Computed values

r2SCAN+rVV10 with HSE06 band edges predicts that Fm-3m NaCl(100) on I4/m Ga2Te5(101) has a VBO (NaCl − Ga2Te5) of -2.19 eV and a CBO (NaCl − Ga2Te5) of 3.00 eV.